{"formula": "(201)-oriented orthorhombic Sb2Te2S surface", "sg": "No. 62", "xc": "r2SCAN+rVV10", "surface energy σ [J/m²]": 0.27}
{"formula": "rhombohedral Y3GaAlSb5", "sg": "No. 160", "xc": "hybrid DFT (HSE06)", "formation energy per atom [eV per atom]": -0.51}
{"formula": "orthorhombic CuScSb2S5", "sg": "No. 36", "case": "scandium-site cobalt", "xc": "r2SCAN+rVV10 with HSE06 band edges", "luminescence band width at 300 K for capture of an electron by the defect with charge +1 [eV]": 0.23}
{"formula": "Zr2Co3Si5", "sg": "Ibam", "xc": "DFT (r2SCAN)", "shear modulus G [GPa]": 97, "Young's modulus of elasticity [GPa]": 249}
{"formula": "orthorhombic Cr2Te2ICl", "sg": "No. 25", "xc": "r2SCAN+rVV10", "Fermi-level density of states g(E_F) in the presence of SOC [per eV per atom]": 0.19}
{"formula": "rhombohedral PdPbF6", "sg": "No. 148", "xc": "G0W0+BSE", "lowest dipole-allowed exciton energy [eV]": 4.557, "real part of the complex refractive index at 589 nm with excitonic effects": 1.843}
{"formula": "rocksalt PbSe", "sg": "No. 225", "experimental value": "C11 124 GPa (300 K), C12 19.8 GPa (rock salt, 195.8 K), C44 15.91 GPa (298 K)", "xc": "r2SCAN+rVV10", "elastic constant C11 [GPa]": 138, "elastic constant C12 [GPa]": 12.4, "elastic constant C44 [GPa]": 17.9}
{"formula": "(010)-oriented monoclinic Bi2Te2Se surface", "sg": "No. 11", "case": "thickness t = 4.3 Å", "experimental value": "bulk Bi2Te2Se (R-3m): band gap 0.3 eV", "xc": "HSE12s", "calculated bandgap energy [eV]": 1.03}
{"formula": "monoclinic InGaAl4P2Sb4", "sg": "No. 8", "xc": "HISS+SOC", "calculated bandgap energy [eV]": 1.53}
{"formula": "RbTbSe2", "sg": "R-3m", "xc": "r2SCAN+rVV10", "u_rms,∥c(Rb, 298 K) [Å]": 0.113, "root-mean-square displacement of rubidium perpendicular to the c axis at 298 K [Å]": 0.133, "u_rms,∥c(Tb, 298 K) [Å]": 0.100, "root-mean-square displacement of terbium perpendicular to the c axis at 298 K [Å]": 0.089, "u_rms,∥c(Se, 298 K) [Å]": 0.096, "root-mean-square displacement of selenium perpendicular to the c axis at 298 K [Å]": 0.095}
{"formula": "orthorhombic Hf3Ti2Zn3", "sg": "No. 71", "xc": "DFT (r2SCAN)", "principal component of the electric field gradient at the titanium site [×10²¹ V/m²]": 1.44, "EFG asymmetry parameter η at the Ti site": 0.57, "Ti quadrupolar coupling magnitude [MHz]": 8.62, "max. NQR freq. (Ti) [MHz]": 1.78}
{"formula": "Al2B3N5", "sg": "R3m", "case": "-1.5% biaxial strain in the (0001) plane", "xc": "HSE06+BSE", "real part of the complex refractive index at 589 nm with excitonic effects": 2.139}
{"formula": "monoclinic MgAl3GeN5", "sg": "No. 4", "xc": "DFT (r2SCAN)", "ρ_calc [g/cm³]": 3.78, "energy relative to competing phases [meV atom⁻¹]": 12, "cohesive energy [eV per atom]": 5.29}
{"formula": "PrTeCl", "sg": "P4/nmm", "case": "at 600 K", "xc": "r2SCAN+rVV10", "heat-carrier mean free path (median) [nm]": 6.5, "v_median of heat-carrying phonons [km/s]": 2.2, "median relaxation time of heat-carrying phonons [ps]": 3.3}
{"formula": "rhombohedral TaHfCN", "sg": "No. 160", "xc": "HISS", "density of electronic states g(E) within roughly 0.2 eV on either side of the Fermi level [states/eV per atom]": 0.232, "average electron speed at the Fermi level [10⁵ m/s]": 9.256}
{"formula": "orthorhombic CaIr2Al10", "sg": "No. 63", "xc": "DFT (r2SCAN)", "lightness (L*)": 82, "a* coordinate in CIELAB color space": -1, "colour coordinate b*": -1, "C*_ab": 1}